Crystal & Symmetry & Case & Theory & Surface ionization energy [eV] \\
\hline
HgZnAsI & Pmma, No. 51 & (001) surface & r2SCAN+rVV10 & 5.39 \\
CaPb$_2$UO$_6$ & P2$_1$/c, No. 14 & (10-1) surface, O-terminated, with O beneath, from the bulk band edges & HSE06 hybrid DFT & 6.17 \\
Sr$_2$SiS$_4$ & P2$_1$/m, No. 11 & (011) surface, SrS-terminated, with S beneath, from the bulk band edges & r2SCAN meta-GGA & 5.38 \\
Na6Ge2S7 & C2/c & (11-2) surface & r2SCAN meta-GGA & 5.41 \\
Bi6WO12 & R-3 & (10-10) surface, ending in Bi over BiO (out of BiO2), half a plane of O, O (out of BiO2) and BiO2, from the bulk band edges & HSE06 hybrid DFT & 5.18 \\
Cs$_3$Au$_2$Br$_{11}$ & P2$_1$/c, No. 14 & (010) surface, Br-terminated, with half a layer of Br, Br, Cs, Br, Br, Au, half a layer of Br and Cs beneath, from the bulk band edges & r2SCAN+rVV10 & 7.60 \\
Ba2Mn2OSe2F2 & I4/mmm & (001) surface, ending in half a plane of Se over Ba, from the bulk band edges & HSE06 hybrid DFT & 5.83 \\
CuAuF$_5$ & P-1, No. 2 & (01-1) surface, F-terminated, with F and CuAuF beneath, from the bulk band edges & HSE06 hybrid DFT & 9.42 \\